Calculated properties

Ag2PdO2 (space group Immm) / PET-MAD-S 1.6 (machine-learned potential) / unit cell volume 137.0 Å³ / number of formula units Z 2
Co3NiB2 (space group #42) / r²SCAN / unit-cell volume 206.8 Å³ / number of formula units Z 4
GeTaCSn (space group #25) / PBE / volume of the unit cell (Z = 1) 80.15 Å³
Ni3CoS4 (space group #215) / PBEsol / unit cell volume 126.2 Å³ / number of atoms in the cell 8